| compound | space group | system | method | remark | result |
|---|---|---|---|---|---|
| FrAuH3 | I4/mmm | - | r²SCAN | - | bulk modulus 14 GPa |
| Pt(111) on a BaMg2Sb2(0001) substrate | - | - | r²SCAN+rVV10 with HSE06 band edges | this method failed a lab check: a barrier's change between two metals on one substrate | electron barrier 0.468 eV; hole barrier 0.698 eV |
| SrBe2F6 | C2/c, #15 | - | r²SCAN | - | electrons per atom (filled shells, F 2p) 5.7; band centre from the valence band top (filled shells, F 2p) -1.98 eV |
| Sr2VNbO6 | C2/m | spins alternating (010) planes | HSE | doubtful: it includes the strain energy of another functional's geometry | energy relative to the ferromagnetic start -81.51 meV per V atom |
| La2Mn3RhP4 | P-4m2, #115 | - | r²SCAN | - | band centre from the Fermi level (filled shells, Rh 4d) -3.28 eV; electrons per atom (filled shells, P 3p) 3.9; band centre from the Fermi level (filled shells, P 3p) -4.07 eV |
| ZrMn6GaSn5(10-10) | P-6m2, #187 | ZrMn2Sn2 termination above GaSn and, on the other side, 2 Sn termination above 4 Mn | r²SCAN | - | mean surface energy 1.04 J/m²; mean tensile surface stress averaged over directions 1.3 N/m |
| K2Na2Sb2F10·3H2O | Cmcm, #63 | - | r²SCAN | - | hole mass (along b) 8.8 m_e; hole mass (along c) 8.8 m_e; hole mass (along a) 9.5 m_e |
| SrMg2N2(10-11) | P-3m1, #164 | Mg termination above N | r²SCAN | - | surface energy 0.8 J/m2 |
| oxygen interstitial at the TiN(001)/Si(001) interface | - | 1.35×10¹⁴ per cm² | r²SCAN | the contact is strongly strained; an idealized interface; this method failed its lab check | segregation energy (from the interior of Si) -1.64 eV; segregation energy (from the interior of TiN) -5.66 eV; partition energy (inside TiN less inside Si) 4.02 eV |
| LaZn2Ga2 | P4/nmm, #129 | - | r²SCAN | - | permittivity at 633 nm (ε1) 1.2; permittivity at 633 nm (ε2) 25 |
| PdS2O7 | P2_1/c, #14 | - | r²SCAN | - | distance to the next valence band 0.00 eV |
| SrLa3Pd8 | R3m | - | r²SCAN | - | plasma frequency 3.20 eV; rms Fermi velocity 4.19 ×10⁵ m/s; resistivity times mean free path 20.9 ×10⁻¹⁶ Ω m²; lowest plasma frequency 3.14 eV; highest plasma frequency 3.31 eV; resistivity times mean free path along best axis 19.4 ×10⁻¹⁶ Ω m² |
| PaCu4Al2 | I4/mmm, #139 | - | r²SCAN | - | field gradient Vzz (Cu) 1.35 ×10²¹ V/m²; field gradient's asymmetry (Cu) 0.07; quadrupole coupling size (Cu) 7.17 MHz; highest NQR line (Cu) 3.59 MHz; field gradient Vzz (Al) 0.00 ×10²¹ V/m² |
| NaAlP2S6 | Fdd2, #43 | - | HSE | - | computed least direct gap 3.80 eV |
| InSiS3 | C2/m, #12 | at 600 K | r²SCAN+rVV10 | - | cubic forces at classical thermal displacements percent of harmonic 23; four phonon percent of heat carrying phonons scattering 28; tunnelling percent of conductivity 15 |
| HfO(SeO3) | Pnma | - | HSE | - | computed least direct gap 6.22 eV |
| BSi2As | I-42d, #122 | at 4.5 GPa | PET-OMAD-S (machine-learned potential) | - | lowest optical phonon at the zone centre (negative if imaginary) 141.4 cm⁻¹ |
| MgHf2Sn | P4/mmm, #123 | - | r²SCAN | - | states at Fermi level with spin-orbit coupling 0.70 per eV per atom |
| KAuIn3 | I4mm, #107 | - | r²SCAN | - | electrons per atom (filled shells, K 3p) 6.0; band centre from the Fermi level (filled shells, K 3p) -14.69 eV; electrons per atom (filled shells, Au 5d) 9.6; band centre from the Fermi level (filled shells, Au 5d) -4.70 eV; electrons per atom (filled shells, In 5s) 1.3; band centre from the Fermi level (filled shells, In 5s) -5.24 eV |
| Ge3SbSe6 | P21/m | - | r²SCAN+rVV10 | - | elastic constant (C46) 9.2 GPa |
| Na2PbI4 | Cmmm | - | HSE06+BSE | - | refractive index at 589 nm with excitons 2.458 |
| bixbyite In2O3 | Ia-3, #206 | Li interstitial (Li_i) | r²SCAN with HSE06 band edges | - | transition level below conduction band (+1/0) 0.03 eV |
| Sr2YbTaO6(001) | P2_1/c, #14 | 2 O termination above YbTa, from the bulk band edges | r²SCAN | - | surface electron affinity 4.3 eV |
| CdAsP | I2_12_12_1, #24 | - | HSE | - | lattice thermal conductivity in its best direction at 300 K by the Boltzmann equation in HSE06 5.70 W/(m K) |
| Li5Zr3S8 | R-3m | - | r²SCAN | - | unscreened plasma energy of free electrons 2.38 eV; least unscreened plasma energy over polarisations 1.69 eV; lowest plasmon 0.98 eV; width of clear window above plasmon 0.20 eV; sunlight absorbed by an opaque piece 76 %; daylight through a 10 nm film 80 % |
| Ag2Al2Se3Te | C2, #5 | - | GGA-PBEsol | - | bulk modulus 58 GPa |
| NaCuC2 | P4/mmm, #123 | at 300 K | r²SCAN | - | frequency below which heat is carried in 100 nm grains (50%) 151 cm-1 |
| GaO | Immm, #71 | - | r²SCAN | - | vibrational free energy (50 K) 60 meV/atom; vibrational free energy (100 K) 59 meV/atom; vibrational free energy (200 K) 49 meV/atom; vibrational free energy (298 K) 31 meV/atom; vibrational free energy (600 K) -60 meV/atom; vibrational free energy (1000 K) -237 meV/atom |
| Ta11Mo | Immm | - | PET-MAD-S 1.6 (machine-learned potential) | - | bulk modulus 143 GPa |
| ScV3O9 | C2/c | - | r²SCAN | - | highest polar longitudinal frequency 1045 cm-1 |
| Fe3Co4Al | P4/mmm, #123 | - | r²SCAN | - | colour CIELAB (L*) 80; colour CIELAB (a*) 0.00; colour CIELAB (b*) 2; colour CIELAB (C*) 2 |
| Rb2Pd3ZrS6 | Fmmm, #69 | - | r²SCAN with spin–orbit coupling | - | valence spin splitting 0.00 meV; valence spin splitting coefficient α 0.00 eV Å; conduction spin splitting 0.00 meV; conduction spin splitting coefficient α 0.00 eV Å |